| Compound | Space group | Theory | Result |
|---|---|---|---|
| triclinic RbAg2MnCl6 | #2 | r2SCAN+U+rVV10 | energy above the convex hull 62 meV atom⁻¹; theoretical density 3.30 g/cm³ |
| trigonal In3AsSb2 | #156 | DFT-r2SCAN | bulk modulus 47 GPa |
| BaTlO6I | P312 | HSE06+BSE | exciton binding energy (lowest direct state) 0.752 eV |
| tetragonal Hf2VPtN | #123 | DFT-r2SCAN | Drude plasma frequency 2.98 eV; √⟨v_F²⟩ 5.80 ×10⁵ m/s; ρλ 36.0 ×10⁻¹⁶ Ω m²; smallest principal plasma frequency 1.29 eV; ωp,max 3.54 eV; resistivity–mean free path product along the best axis 26.5 ×10⁻¹⁶ Ω m² |